According to r2SCAN, Ag$_{2}$Al$_{7}$Zr$_{3}$ in R$\bar{3}$m has a resistivity–mean free path product along the worst axis of 33.0 ×10⁻¹⁶ Ω m². At the PBEsol level, manganese tetraboride in Immm (+1.5% biaxial strain in the (001) plane) shows a maximum first-shell Mn–neighbour separation r$_{max}$ of 2.204 Å and an ε$_{⊥}$ (normal to the (001) plane) of -0.234 %. According to r2SCAN, Au$_{2}$EuGe$_{2}$ in I4/mmm has a Ge quadrupolar coupling constant C$_{Q}$ (absolute value) of 16.1 MHz and a highest pure quadrupole resonance frequency of germanium of 2.69 MHz. At the r2SCAN level, Au$_{5}$MnPd$_{6}$ in Cmmm shows an enthalpy of formation of -0.21 eV per atom. According to r2SCAN, V6MnGe in Pm-3 has a bare Drude plasma energy of 3.08 eV, a lowest plasmon energy of 21.45 eV, a plasmonic figure of merit −ε′/ε″ at 633 nm of 0.21, a solar absorptance at zero transmittance of 34 %, a fraction of daylight transmitted by a 10-nm-thick film of 16 % and an average interband dielectric loss factor ε″ over the 800–2500 nm band of 69. According to PET-OMat-S (machine-learned potential), Pd$_\text{La}^{0}$ in LaPd$_{7}$ in Fm$\bar{3}$m (32-atom cell, Pd-rich) has a ΔE$_{f}$ of 0.79 eV. At the r2SCAN level, Cu$_{2}$InYb$_{2}$ in P4/mbm shows a reflectance at 450 nm of 53 %, a reflectance at 550 nm of 60 %, a reflectance at 633 nm of 65 % and a reflectance at 650 nm of 65 %. According to r2SCAN+rVV10, calcium metaantimonate (10$\bar{1}$1) (P$\bar{3}$1m) with a zinc(0001) (P6$_{3}$/mmc) overlayer has a closest atomic contact across the interface of 1.92 Å and an interfacial dipole of -0.89 eV. According to r2SCAN+U, spinel magnesium cobaltite has a vibrational free energy at 50 K of 85 meV atom⁻¹, a vibrational free energy at 100 K of 85 meV atom⁻¹, a vibrational free energy at 200 K of 81 meV atom⁻¹, a vibrational free energy at 298 K of 71 meV atom⁻¹, a vibrational free energy at 600 K of 10 meV atom⁻¹ and a vibrational free energy at 1000 K of -125 meV atom⁻¹. According to HSE06, the V$_\text{C}$–S$_\text{C}$ center in diamond (carbon) has an E$_{b}$ (Fermi energy at the valence band edge, isolated defects minus complex) of 3.65 eV, an E$_{b}$ (Fermi energy at mid-gap, isolated defects minus complex) of 9.39 eV, an E$_{b}$ (Fermi energy at the conduction band edge, isolated defects minus complex) of 9.62 eV and an E$_{b}$ (neutral defects, isolated defects minus complex) of 10.91 eV. According to HSE06, AuCaSe$_{3}$Y in P2$_{1}$/m has a calculated minimum direct energy gap of 0.46 eV, a calculated electronic band gap E$_{g}$ with SOC included of 0.42 eV and a calculated minimum vertical band gap in the presence of SOC of 0.42 eV. At the r2SCAN+rVV10 level, Cl$_{5}$FReTl$_{2}$ in I4mm shows a mean net atomic charge of Tl from Bader analysis of 0.81 e, a mean net atomic charge of Re from Bader analysis of 1.94 e, a mean net atomic charge of Cl from Bader analysis of -0.57 e and a mean net atomic charge of F from Bader analysis of -0.69 e. At the r2SCAN+U shifted to the HSE06 gap level, CdMnO$_{6}$Te in P$\bar{3}$1c shows a direct optical absorption onset E$_{onset}$ at 1 μm⁻¹ of 3.88 eV, a calculated absorption threshold measured from the band-gap energy of 0.07 eV, a direct optical absorption onset E$_{onset}$ at 10 μm⁻¹ of 4.10 eV, an α at 589 nm (direct transitions only) of 0.00 per μm and an ideal solar cell efficiency for a 0.5 μm thick absorber with direct absorption only of 0.1 %. At the r2SCAN level, GaIrSc$_{2}$ in Fm$\bar{3}$m shows a mean atomic volume of 17.6 A^3/atom. At the r2SCAN level, Fe$_{4}$Ge$_{2}$Rh$_{2}$Si$_{4}$Y$_{3}$ in I4/mmm (remark: the magnetic order is undecided) shows a maximum local moment m$_{max}$ of 2.71 μ_B, a magnetic polarization J of 0.50 T, a Fermi-level spin polarization magnitude of 25 % and a ferromagnetic stabilization energy relative to the lowest competing magnetic order of 2 meV per magnetic atom. At the r2SCAN+rVV10 shifted to the HSE06 gap level, Ba4BiTe2Br in I4/mmm shows a n(E ⊥ c) at 589 nm of 2.78 and a RI at 589 nm (along c) of 2.65. At the r2SCAN+rVV10 level, Cs$_{2}$PdSSe in Imm2 shows an electron effective mass along the c axis of 1.1 mₑ, an electron effective mass along a of 1.2 mₑ and an electron effective mass along [010] of 6.0 mₑ. At the r2SCAN level, NbW in Fd$\bar{3}$m (-3% uniaxial strain along [001]) shows a min. optical phonon freq. at Γ (imag. as negative) of 169.6 1/cm. According to r2SCAN+rVV10, AgLaSSe$_{2}$Sr in Cmcm has a zz component of the Ag electric-field-gradient tensor in its principal axis system of 1.95 ×10²¹ V/m², an Ag quadrupolar asymmetry parameter η$_{Q}$ of 0.47, a zz component of the Sr electric-field-gradient tensor in its principal axis system of -2.86 ×10²¹ V/m², a Sr quadrupolar asymmetry parameter η$_{Q}$ of 0.36, a Sr quadrupolar coupling constant C$_{Q}$ (absolute value) of 21.1 MHz and a highest pure quadrupole resonance frequency of strontium of 3.48 MHz. At the r2SCAN+D3(BJ) level, Bi$_{3}$SbSeTe$_{5}$ in Pm (+1% biaxial strain in the (001) plane) shows an E$_{strain}$ of 1.429 meV atom⁻¹ and a mean biaxial stress (tension positive) of 0.690 GPa. According to HSE06, the random-alloy phase of Pb$_{0.25}$Sn$_{0.75}$O in P4/nmm has a calculated bandgap of 0.63 eV. At the r2SCAN+rVV10 level, GeRb$_{4}$Se$_{6}$Si in Cm shows a distance to the convex hull of 1 meV atom⁻¹, an E$_{coh}$ of 3.45 eV per atom and a density of 3.83 g/cm³. At the r2SCAN level, lithium peroxide in Immm shows a distance to the convex hull of 51 meV atom⁻¹, an E$_{coh}$ of 3.69 eV per atom and a density of 2.26 g/cm³. Measurements on Li2O2 (P63/mmc) find a density of 2.31 g/cm³. At the r2SCAN level, zinc metastannate in Pnma shows a zz component of the Zn electric-field-gradient tensor in its principal axis system of -4.84 ×10²¹ V/m², a Zn quadrupolar asymmetry parameter η$_{Q}$ of 0.70, a Zn quadrupolar coupling constant C$_{Q}$ (absolute value) of 14.3 MHz, a highest pure quadrupole resonance frequency of zinc of 3.97 MHz, a zz component of the Sn electric-field-gradient tensor in its principal axis system of 8.72 ×10²¹ V/m² and a Sn quadrupolar asymmetry parameter η$_{Q}$ of 0.47. According to r2SCAN, Au$_{3}$La$_{2}$Zn$_{6}$ in P$\bar{6}$2m has a reflectance at 450 nm of 58 %, a reflectance at 550 nm of 63 %, a reflectance at 633 nm of 67 % and a reflectance at 650 nm of 66 %. At the r2SCAN level, InMg$_{9}$Sn$_{2}$ in P4/mmm shows a Re(ε) at 633 nm of -24 and an imaginary part of the relative permittivity at 633 nm of 40. At the LDA level, a (101)-oriented surface of BMo$_{4}$Si in P4/mcc (7.4 Å film) (remark: doubtful: it includes the strain energy of another functional's geometry) shows a surface energy γ of 3.05 J/m². According to HSE06 with spin–orbit coupling, positive charge carriers (holes) in O$_{8}$Se$_{2}$SrZn in R$\bar{3}$ (remark: The holes are so heavy that they may hop rather than move in bands, which the calculation assumes) has an absolute Seebeck coefficient S(T = 600 K) at doping level N = 1e+18 cm⁻³ of 874 μV K⁻¹, an absolute Seebeck coefficient S(T = 600 K) at doping level N = 1e+19 cm⁻³ of 676 μV K⁻¹, an absolute Seebeck coefficient S(T = 600 K) at doping level N = 1e+20 cm⁻³ of 477 μV K⁻¹ and an absolute Seebeck coefficient S(T = 600 K) at doping level N = 1e+21 cm⁻³ of 279 μV K⁻¹. According to r2SCAN, a (112)-oriented surface of B$_{4}$Fe$_{2}$Mn in Immm has a work function of 5.02 eV. According to r2SCAN, Au5Ga in Cmmm has a Re(ε) at 633 nm of -12 and an imaginary part of the relative permittivity at 633 nm of 10. According to r2SCAN, As$_{2}$CuNi in P$\bar{3}$m1 has a magnetization M of 0.00 μB per atom. According to r2SCAN, InSn$_{2}$ in C2/m has a mean net atomic charge of In from Bader analysis of 0.07 e and a mean net atomic charge of Sn from Bader analysis of -0.04 e.